First-principles data

A (100) slab of orthorhombic Au1 In4 Pd1 Sr2 (Amm2) (top layer half a plane of SrAu, then In) was studied in DFT-r2SCAN, where its isotropic surface stress f (tensile positive) equals 0.9 N/m. rhombohedral Na3 Np3 Pa1 S8 (R-3m) was studied in DFT-r2SCAN, where its shortest Pa–S bond length equals 2.74 angstrom, its shortest Np–S bond length equals 2.82 angstrom and its shortest Na–S bond length equals 2.96 angstrom. Within DFT-r2SCAN, monoclinic Sc4 Se2 Si1 Te1 (P2/m) is found to have a maximum ρλ over the transport axes of 33.4 ×10⁻¹⁶ Ω m². Within DFT-r2SCAN, trigonal Al2 C2 Nb1 Ti3 (P3m1) is found to have a Ti 3d partial density of states at the Fermi level per eV per Ti atom of 0.54, a Nb 4d partial density of states at the Fermi level per eV per Nb atom of 0.54, an Al 3p partial density of states at the Fermi level per eV per Al atom of 0.12 and a C 2p partial density of states at the Fermi level per eV per C atom of 0.027.